Simulation summary

Within r2SCAN meta-GGA, AlPdPt$_{2}$ in No. 69 is found to have a CIELAB lightness L* of 84, a CIE 1976 a* coordinate of -4, a b* of 5 and a CIE 1976 a,b chroma of 6.
La2Ru5B4 in Fmmm was studied in r2SCAN meta-GGA, where its CIELAB lightness L* equals 72, its CIE 1976 a* coordinate equals 1, its b* equals -2 and its CIE 1976 a,b chroma equals 2.
Within r2SCAN meta-GGA, Y2FeIr4B4 in Fmmm is found to have a CIELAB lightness L* of 77, a CIE 1976 a* coordinate of 1, a b* of 3 and a CIE 1976 a,b chroma of 3.
Within r2SCAN meta-GGA, Pt$_{2}$RhW$_{2}$ in No. 12 is found to have a CIELAB lightness L* of 82, a CIE 1976 a* coordinate of 0.00, a b* of 1 and a CIE 1976 a,b chroma of 1.
Within r2SCAN meta-GGA, ordered Ba$_{0.5}$Ca$_{0.5}$Ag$_{2}$ in No. 191 is found to have a CIELAB lightness L* of 83, a CIE 1976 a* coordinate of 1, a b* of 1 and a CIE 1976 a,b chroma of 2.
Ba2PtGa5 in Cmcm was studied in r2SCAN meta-GGA, where its CIELAB lightness L* equals 77, its CIE 1976 a* coordinate equals 2, its b* equals 0.00 and its CIE 1976 a,b chroma equals 2.
AtBrLa in No. 63 was studied in r²SCAN+rVV10, where its CIELAB lightness L* equals 44, its CIE 1976 a* coordinate equals 5, its b* equals 2 and its CIE 1976 a,b chroma equals 5.
Ba$_{2}$NiO$_{6}$Pa in No. 225 was studied in r²SCAN+U, where its CIELAB lightness L* equals 34, its CIE 1976 a* coordinate equals -4, its b* equals -10 and its CIE 1976 a,b chroma equals 11.